Computed values

Formula & Space group & Method & Result \\
\hline
PtNi & R-3m & r2SCAN+rVV10 & cell volume (hexagonal axes) 79.35 Å³; number of atoms in the cell 6; volume per atom 13.22 Å³ \\
orthorhombic NiSO$_{4}$ & No. 63 & revPBE & cell volume (Z = 4) 277.4 Å³ \\
tetragonal Cu$_{2}$BaO$_{2}$ & No. 141 & HSE06 hybrid DFT & cell volume 333.3 Å³; number of formula units Z 4 \\
orthorhombic Al$_{2}$ZnPdRh$_{2}$Zr$_{3}$ & No. 38 & r2SCAN meta-GGA & cell volume 308.7 Å³; number of atoms in the cell 18 \\
triclinic SrBi$_{6}$O$_{20}$P$_{4}$ & No. 2 & r2SCAN meta-GGA & cell volume 425.6 Å³; number of formula units Z 1 \\
orthorhombic PbCsBr$_{2}$Cl & No. 62 & DFT (PBEsol) & cell volume (Z = 4) 746.6 Å³ \\
Pb2TeCl2 & R-3m & optB88-vdW & cell volume (hexagonal axes, Z = 3) 500.0 Å³ \\
face-centered cubic Ru & - & DFT (PBE) & cell volume (4 atoms) 55.35 Å³; volume per atom 13.84 Å³ \\
trigonal Bi$_{3}$TlTe$_{2}$ & No. 164 & r2SCAN+rVV10 & cell volume (Z = 1) 204.7 Å³ \\
monoclinic SnHfO$_{4}$ & No. 11 & r2SCAN meta-GGA & cell volume (12 atoms) 138.7 Å³ \\
rutile SnO2 & P42/mnm & AM05 & cell volume (6 atoms) 75.70 Å³ \\
MgYAl & P63/mmc & OFR2 & cell volume 137.8 Å³; number of atoms in the cell 6 \\
monoclinic ZnOHCl & No. 4 & r2SCAN meta-GGA & cell volume (16 atoms) 251.4 Å³; volume per atom 15.71 Å³ \\
tetragonal Bi$_{2}$CdSr & No. 139 & r2SCAN+rVV10 & cell volume (Z = 4) 495.2 Å³; volume per atom 30.95 Å³ \\
tetragonal Pt$_{3}$SrC & No. 99 & HSE06 hybrid DFT & cell volume (Z = 1) 80.84 Å³; volume per atom 16.17 Å³ \\
PbSb2O6-type SrSb2O6 & P-31m & HSE06 hybrid DFT & cell volume 130.6 Å³; number of atoms in the cell 9 \\